Calculated properties

Formula; Space group; Method; Remark; Result
Pt₂Au₄Ga; I4/mmm, no. 139; r2SCAN; -; "volume of the unit cell 229.0 Å³; number of formula units Z 2; volume per atom 16.36 Å³"
LaYRu2Si2; P4mm; PBEsol; -; "volume of the unit cell 118.9 Å³; number of atoms in the cell 6"
LiMn₂N₂F₂; Cm, no. 8; PBE; not the ground state; "volume of the unit cell (28 atoms) 325.8 Å³; volume per atom 11.63 Å³"
Be₂CdZnSe₄; I4̄2m, no. 121; vdW-DF2; -; "volume of the unit cell 370.1 Å³; number of formula units Z 2; volume per atom 23.13 Å³"
Al₂O₂Se; Cmc2₁, no. 36; r2SCAN+rVV10; -; volume of the unit cell (Z = 4) 306.8 Å³
Ta₃TiCo₂; Fmm2, no. 42; LDA; -; volume of the unit cell (24 atoms) 347.4 Å³
ordered Cs₀.₅Rb₀.₅TlBr₀.₅Cl₂.₅; Imm2, no. 44; PBEsol; -; "volume of the unit cell 693.6 Å³; number of atoms in the cell 20"
Au₂Zn; C2/m, no. 12; HSE06; -; "volume of the unit cell 98.58 Å³; number of atoms in the cell 6; volume per atom 16.43 Å³"
YRu₄Pb₆; I4̄2m, no. 121; PBEsol; -; "volume of the unit cell 489.8 Å³; number of formula units Z 2"
Rh2Pt5B; P3m1; r2SCAN; -; "volume of the unit cell 111.0 Å³; number of atoms in the cell 8"
gold(III) phosphate (AuPO₄); I4̄, no. 82; mBEEF; -; volume of the unit cell (Z = 2) 153.3 Å³
CrFe₄Rh; F4̄3m, no. 216; LDA; doubtful; "volume of the unit cell 263.3 Å³; number of formula units Z 4"